Simulation summary

Within DFT (r2SCAN), Ca₈Mg₂Ga (C2/m) (remark: metallic, and in good metals electrons carry most of the heat) is found to have a K/G of 2.13, a P-wave velocity VP of 4.42 km/s, a transverse sound velocity of 2.37 km/s, a Debye velocity of 2.65 km/s, a Debye temperature TD of 241 K and an amorphous limit of the lattice thermal conductivity of 0.47 W/(m K). Sr4IrAu (P4/mmm) was studied in DFT (r2SCAN) (remark: metallic, and in good metals electrons carry most of the heat), where its K/G equals 2.51, its P-wave velocity VP equals 2.97 km/s, its transverse sound velocity equals 1.52 km/s, its Debye velocity equals 1.70 km/s, its Debye temperature TD equals 156 K and its amorphous limit of the lattice thermal conductivity equals 0.32 W/(m K).